At the WC level, Ag2CdPbO4 (P2/m) shows a unit-cell volume of 109.7 Å³ and a number of atoms in the cell of 8.

According to GGA-PBEsol, Cd2Zn3SeSTe3 (Cm) has a cell volume (20 atoms) of 546.2 Å³.

According to r²SCAN, Ir2CuZn5 (I4/mmm) has a unit-cell volume (Z = 2) of 212.8 Å³.

At the PBE+D3(BJ) level, HfSn3Se8 (P2/m) shows a unit-cell volume (Z = 1) of 303.8 Å³.